Within LDA, HfP₂Pd₂ (P3̄m1) is found to have a unit cell volume of 78.45 Å³ and a number of atoms in the cell of 5.